Formula & Symmetry & System & Theory & Remark & Net spin moment of the cell [μB] & Largest spin moment on one atom [μB] \\
\hline
rhombohedral AlLaO$_3$ & R-3c & $\mathrm{Ta_{La}}$ center, 1 in 8 & DFT (LDA) & - & 1.998 & 1.198 \\
Cs$_2$GeSe$_3$ & C2/m & $\mathrm{As_{Se}}$ center (site 1 of 3), 1 in 18 & r2SCAN+D3(BJ) & - & 1 & 0.418 \\
Ba4Ta2O9 & P63/m & Ca substituting for Ta, 1 in 4 & MVS & - & 3.016 & 0.809 \\
chalcopyrite ZnGeP$_2$ & I-42d & $\mathrm{Ag_{Ge}}$ center, 1 in 8 & DFT (LDA) & doubtful & 0.460 & 0.048 \\
Cu$_2$Sr$_2$SSeF$_2$ & P4mm & $\mathrm{Mn_{Cu}}$ center, 1 in 8 & DFT-r2SCAN & - & 4.074 & 3.651 \\
potassium iron oxide KFeO$_2$ & I-42d & $\mathrm{Pb_{Fe}}$ center, 1 in 8 & DFT (LDA) & - & 4 & 3.658 \\
Y2VO5 & C2/c & N substituting for O (site 2 of 5), 1 in 20 & WC & - & 3 & 0.869 \\
Bi$_2$Sb$_2$S$_3$Se$_3$ & - & $\mathrm{Sn_{Sb}}$ center (6-fold site) in a sheet, 1 in 12 & DFT-r2SCAN & - & 1 & 0.214 \\